AgSbO$_3$ (Pn-3, no. 201) by DFT (r2SCAN) → unit-cell volume 835.8 Å³, number of formula units Z 12
Tl$_2$NpF$_6$ (Cmcm, no. 63) by DFT (r2SCAN) → conventional cell volume 626.8 Å³, number of atoms in the cell 36
BaNiAs$_2$ (Cmcm, no. 63) by DFT (r2SCAN) → cell volume (16 atoms) 346.2 Å³, volume per atom 21.64 Å³
Pb$_3$HfZr$_2$O$_9$ (Cmmm, no. 65) by SevenNet-0 (machine-learned potential) → volume of the unit cell 443.5 Å³, number of formula units Z 2
In$_2$S$_3$ (C2/m, no. 12) by hybrid DFT (HSE06) → cell volume V (Z = 4) 464.7 Å³, volume per atom 23.24 Å³
CaIn$_2$PbCl$_6$ (R3, no. 146) by hybrid DFT (HSE06) → cell volume (hexagonal axes) 985.9 Å³, number of formula units Z 3, volume per atom 32.86 Å³
K$_4$H$_2$S (R-3m, no. 166) by r²SCAN+rVV10 → cell volume V (hexagonal axes) 650.4 Å³, number of atoms in the cell 21, volume per atom 30.97 Å³
BaCu$_2$Si (P6$_3$/mmc, no. 194) by hybrid DFT (HSE06) → volume of the unit cell (8 atoms) 173.3 Å³, volume per atom 21.66 Å³
CdY4Zn2Al (R-3m) by hybrid DFT (HSE06) → unit cell volume (hexagonal axes) 577.7 Å³, number of atoms in the cell 24
HgZn2SeTe2 (P3m1) by PBEsol+D3(BJ) → cell volume (6 atoms) 166.2 Å³, volume per atom 27.70 Å³
RbSb$_3$Te$_5$ (Pnma, no. 62) by r²SCAN+rVV10 → unit cell volume (Z = 4) 1304 Å³, volume per atom 36.21 Å³
AgPdMoO5 (C2/c) by DFT (r2SCAN) → unit cell volume (Z = 4) 493.1 Å³
rock-salt HfC by SCAN → cell volume (8 atoms) 98.82 Å³
CaWO4 (P2/c) by r²SCAN+U → volume of the conventional unit cell 153.4 Å³, number of atoms in the cell 12
Na$_2$MgSiSe$_4$ (I-42m, no. 121) by LDA+SOC → cell volume (Z = 2) 346.1 Å³
GeO$_2$ (I-42d, no. 122) by DFT (r2SCAN) → cell volume 191.9 Å³, number of formula units Z 4
KSbF$_4$ (C2, no. 5) by SevenNet-0 (machine-learned potential) → volume of the conventional unit cell 229.0 Å³, number of formula units Z 2
La$_2$OsFeSi$_4$ (Amm2, no. 38) by DFT (r2SCAN) → unit cell volume (Z = 2) 299.4 Å³
rhombohedral Pb2HfNbO6 (R3m) by HSE03 → conventional cell volume (hexagonal axes, Z = 3) 414.7 Å³
Ca$_6$SeTe$_5$ (C2/m, no. 12) by PET-OMAD-S (machine-learned potential) → volume of the unit cell (Z = 2) 722.9 Å³
Li$_4$CaSb$_2$ (R-3m, no. 166) by MS-PBEl → volume of the unit cell (hexagonal axes, 21 atoms) 469.1 Å³
YCuGa$_5$ (P4/mmm, no. 123) by vdW-DF-C09 → cell volume 125.4 Å³, number of formula units Z 1
ZrCrN2 (P4/mmm) by DFT (PBEsol) → cell volume 41.96 Å³, number of atoms in the cell 4, volume per atom 10.49 Å³
ZrSc5Ru8In2 (P2/m) by N12 → cell volume (16 atoms) 258.3 Å³
TaNi$_7$Pt$_4$ (P-1, no. 2) by DFT (r2SCAN) → unit-cell volume 153.8 Å³, number of formula units Z 1
Fr$_4$NaAg$_3$S$_4$ (C2/m, no. 12) by PET-MAD-S 1.6+D3(BJ) (machine-learned potential) → unit cell volume (24 atoms) 835.9 Å³
HfZr$_4$MoN$_6$ (P3m1, no. 156) by DFT (r2SCAN) → unit cell volume (Z = 1) 139.3 Å³
Y$_2$PtGa (P2$_1$/m, no. 11) by DFT (r2SCAN) → unit cell volume (8 atoms) 183.4 Å³
CoNiAl$_2$ (P2/m, no. 10) by PET-OMat-S (machine-learned potential) → volume of the conventional unit cell (Z = 3) 142.0 Å³
Fr$_2$KSbCl$_6$ (Fm-3m, no. 225) by HSEsol → cell volume V (40 atoms) 1390 Å³, volume per atom 34.76 Å³
monoclinic NaNiO$_2$ by PBE0 → cell volume V 78.24 Å³, number of atoms in the cell 8
Ti3NbSi8 (Cm) by DFT (r2SCAN) → unit cell volume (Z = 2) 344.2 Å³